Computed values

Task: estimate the r2SCAN result for Zn5Tl2S8 (space group I-4m2, No. 119).
Answer: volume of the conventional unit cell 662.0 Å³, number of atoms in the cell 30 and volume per atom 22.07 Å³

Task: estimate the PBEsol+U result for Zn2PbMnO6 (space group R3, No. 146).
Answer: cell volume V (hexagonal axes, 30 atoms) 328.5 Å³ and volume per atom 10.95 Å³

Task: estimate the r²SCAN+D3 result for SmAlO3 (space group Pnma).
Answer: unit cell volume (Z = 4) 206.8 Å³

Task: estimate the r²SCAN+U+rVV10 result for CdI2-type titanium(II) chloride.
Answer: volume of the unit cell (3 atoms) 68.85 Å³

Q: What does HSE06 give for RhSn2 (space group I4/mcm, No. 140)?
A: The unit cell volume (12 atoms) is 232.6 Å³.

Task: estimate the r2SCAN result for HfNbNi2 (space group Pm, No. 6).
Answer: unit cell volume 761.8 Å³ and number of formula units Z 13

Q: What does r2SCAN give for K6TiTe4 (space group P42/nmc, No. 137)?
A: The cell volume V is 947.1 Å³ and the number of formula units Z is 2.

Q: What does PBEsol give for In3AlPSb3 (space group Amm2, No. 38)?
A: The volume of the unit cell is 493.7 Å³, the number of atoms in the cell is 16 and the volume per atom is 30.86 Å³.

Q: What does PBEsol give for V4CrRh (space group P2/m, No. 10)?
A: The unit cell volume is 75.96 Å³, the number of atoms in the cell is 6 and the volume per atom is 12.66 Å³.

Task: estimate the r2SCAN result for Ba2PtAg (space group Pmmn, No. 59).
Answer: unit-cell volume 261.4 Å³ and number of atoms in the cell 8

Q: What does PET-OMAD-S (machine-learned potential) give for rock-salt CaO (space group Fm-3m)?
A: The unit cell volume (8 atoms) is 108.3 Å³.

Task: estimate the r2SCAN result for Zr2SiN4 (space group Pmna).
Answer: cell volume V 345.5 Å³, number of formula units Z 4 and volume per atom 12.34 Å³

Task: estimate the PBEsol result for Ti2TaNb3 (space group P3m1, No. 156).
Answer: unit-cell volume (6 atoms) 103.1 Å³ and volume per atom 17.19 Å³

Task: estimate the PBEsol result for Pd2Ni (space group P-1).
Answer: unit cell volume (6 atoms) 80.08 Å³

Q: What does HSE06 give for Ag2SiTeSe2 (space group Cmc21, No. 36)?
A: The cell volume V (Z = 4) is 646.2 Å³.

Task: estimate the r²SCAN+rVV10 result for Ta2PtTe6 (space group C2/m).
Answer: unit-cell volume (Z = 2) 492.3 Å³